Simulation summary

[r²SCAN+rVV10] tetragonal Nb3Tc2 in P4/mmm: formation energy = -0.34 eV per atom
[r2SCAN] GdFeO3-type NaPaO3(101) surface: E_vac − E_VBM = 4.68 eV
[r2SCAN] Y3C5 in P4/mmm: absorption cross section per unit volume of a small sphere in water from 400 to 700 nm = 28 μm²/μm³, absorption cross section per unit volume of a small sphere in water from 700 to 1350 nm = 8.0 μm²/μm³
[r2SCAN] hexagonal WRu in P-6m2: formation energy = 0.13 eV per atom
[r2SCAN] tetragonal FeNi9Al2 in P4/mmm: elastic stiffness C11 = 287 GPa, elastic stiffness C12 = 162 GPa, elastic stiffness C13 = 164 GPa, elastic stiffness C33 = 287 GPa, elastic stiffness C44 = 154 GPa, elastic stiffness C66 = 152 GPa
[LDA] L10 VIr in P4/mmm, point defect Ge_{Ir}, 1 in 16 (remark: doubtful: it includes the strain energy of another functional's geometry): substitution energy = 0.17 eV
[PET-OMat-S+D3(BJ) (machine-learned potential)] orthorhombic Sr5Sn3 in Fmmm, point defect As_{Sn} (8-fold site), 1 in 12: substitution energy = -0.53 eV
[r²SCAN + SOC] tetragonal ZrCuGeAs in P4/nmm, positive charge carriers (holes) (remark: The undoped crystal's own electrons and holes change the coefficient by 10 μV/K or more up to 10²¹ per cm³ at 300 K, up to 10²¹ at 600 K and up to 10²¹ at 900 K, and the second set's often at heavier doping and lower temperature too. Those values, of which some even have their sign reversed, hang on the overlap, and on giving electrons and holes the same relaxation time. r2SCAN can close a real gap): Seebeck coefficient at 900 K and a carrier concentration of 1e+18 cm⁻³ = -17 uV/K, Seebeck coefficient at 900 K and a carrier concentration of 1e+19 cm⁻³ = -16 uV/K, Seebeck coefficient at 900 K and a carrier concentration of 1e+20 cm⁻³ = -15 uV/K
[r²SCAN shifted to the HSE06 gap + SOC] rhombohedral K2PbGeCl6 in R3: direct absorption edge (α = 1 μm⁻¹) = 3.06 eV, calculated E_onset − Eg = 0.04 eV, direct absorption edge (α = 10 μm⁻¹) = 3.67 eV, absorption coefficient at 589 nm from direct transitions = 0.00 per μm, ideal solar conversion efficiency of a 0.5 micron thick PV cell without phonon-assisted absorption = 3.7 %
[r2SCAN] orthorhombic Mg2NiGa3 in Cmcm: incompressibility = 86 GPa
[r²SCAN+rVV10] InAlS3 in P21/m: electron effective mass m* = 0.74 mₑ
[r²SCAN+U] monoclinic InMoO4 in P21/c, at 600 K: median mean free path of heat carriers = 14 nm, median velocity of the phonons responsible for heat conduction = 2.8 km s⁻¹, median relaxation time τ of the heat carriers = 3.9 ps
[rev-vdW-DF2] rhombohedral As2S2Te in R3m: direction-averaged hole mass mh (harmonic mean) = 0.359 mₑ
[r²SCAN with HSE06's shift] amorphous Te0.32Sb0.28Se0.21Ge0.19 (remark: a learned potential made the glass): n(1550 nm) = 4.509
[r2SCAN] Mg2NiPd in P4/mmm: reflectivity at 450 nm = 61 %, reflectivity at 550 nm = 61 %, reflectivity at 633 nm = 62 %, reflectivity at 650 nm = 61 %
[mTASK] rhombohedral Li2MgCoN2 in R3m (remark: not the ground state): net spin moment = 0.50 Bohr magnetons per atom